Computed values

According to r2SCAN, Au6In2Sn (C2/m) has an interband ε2 (3 eV) of 11 and an interband ε2 (5 eV) of 4.5.
According to r2SCAN, Mn5Fe (Cmmm) has an elastic constant (C44) of 50.2 GPa, an elastic constant (C55) of 113 GPa and an elastic constant (C66) of 110 GPa.